formula, symmetry, system, method, remark, result
SrZnCr(PO4)2, P-1, "(001) surface, ending in Sr over O", r2SCAN+U, -, tensile surface stress τ averaged over in-plane directions -0.3 N/m
Ba₂Y₂Ag₂SeS₅, "Cm, no. 8", -, r2SCAN+SOC, doubtful, direction-averaged hole mass mh (harmonic mean) 0.584 m_0
K₂CrHf₂Se₆, "C2/m, no. 12", -, r2SCAN+rVV10, -, electron effective mass in a direction tilted 2 degrees from the a axis 1.0 m_0; electron effective mass along [010] 1.5 m_0; electron effective mass me* at 2° from the (001) normal 21 m_0
LaCuF₆, "R-3, no. 148", -, r2SCAN, -, maximum spin moment within an atomic sphere 1.23 μ_B
RbNdS₂, "R-3m, no. 166", -, r2SCAN+rVV10, without LO-TO splitting, highest optical phonon frequency at Γ 263 cm^-1
ordered InAs₀.₈₇₅P₀.₁₂₅, "F-43m, no. 216", n-type carriers, HSE06 + SOC, -, Seebeck coefficient S at T = 600 K and doping concentration 1e+18 cm⁻³ -183 μV K⁻¹; Seebeck coefficient S at T = 600 K and doping concentration 1e+19 cm⁻³ -69 μV K⁻¹
Ba₂TaSe₂S₂, "I4/mmm, no. 139", -, r2SCAN+rVV10, -, abs(m_spin) on Ta (SOC) 0.27 μ_B
Hf₂OsRh, "Fm-3m, no. 225", -, r2SCAN, -, calculated density 15.81 g/cc; E_compound − E_competing phases 40 meV/atom; atomization energy per atom 7.42 eV/atom; D(EF) 0.80 per eV per atom